| compound | space group | functional | result |
|---|---|---|---|
| RbLi3Hg4Br12 | R32 | r2SCAN+rVV10 | E above hull 93 meV atom⁻¹; atomization energy per atom 2.28 eV per atom; volumetric mass density 4.85 g/cc; SOC-corrected formation energy -0.959 eV per atom |
| CsLiCdBr4 | P21/m | r2SCAN+rVV10 | E above hull 61 meV atom⁻¹; atomization energy per atom 2.88 eV per atom; volumetric mass density 4.23 g/cc |
| Hg5S4Cl2 | Cm | r2SCAN+rVV10 | E above hull 104 meV atom⁻¹; atomization energy per atom 2.04 eV per atom; volumetric mass density 6.86 g/cc; SOC-corrected formation energy -0.346 eV per atom |
| RbKTi4(PO4)6 | R-3 | r2SCAN | E above hull 0.0 meV atom⁻¹; atomization energy per atom 5.81 eV per atom; volumetric mass density 3.14 g/cc |
| Li3Ce2PuS6 | C2/m | r2SCAN | E above hull 30 meV atom⁻¹; atomization energy per atom 4.81 eV per atom; volumetric mass density 4.58 g/cc; SOC-corrected formation energy -1.997 eV per atom |
| Mg2NbPt3Sb3 | Cc | r2SCAN | E above hull 0.0 meV atom⁻¹; atomization energy per atom 4.60 eV per atom; volumetric mass density 9.74 g/cc; SOC-corrected formation energy -0.751 eV per atom |
| Rb2K2CdAs2 | R-3m | r2SCAN+rVV10 | E above hull 1 meV atom⁻¹; atomization energy per atom 2.09 eV per atom; volumetric mass density 3.04 g/cc |
| HfSnS4 | C2/m | r2SCAN+rVV10 | E above hull 61 meV atom⁻¹; atomization energy per atom 4.85 eV per atom; volumetric mass density 5.13 g/cc; SOC-corrected formation energy -1.099 eV per atom |
| beta-MgC2O4·2H2O | Fddd | r2SCAN+rVV10 | E above hull 40 meV atom⁻¹; atomization energy per atom 4.84 eV per atom; volumetric mass density 1.95 g/cc |
| MgCuP | P6_3mc | r2SCAN | E above hull 48 meV atom⁻¹; atomization energy per atom 3.46 eV per atom; volumetric mass density 4.43 g/cc |
| C5H6O4 | P-1 | r2SCAN+rVV10 | E above hull 173 meV atom⁻¹; atomization energy per atom 4.87 eV per atom; volumetric mass density 1.61 g/cc |
| Li4MnOF5 | C2/m | r2SCAN+U | E above hull 74 meV atom⁻¹; volumetric mass density 3.08 g/cc |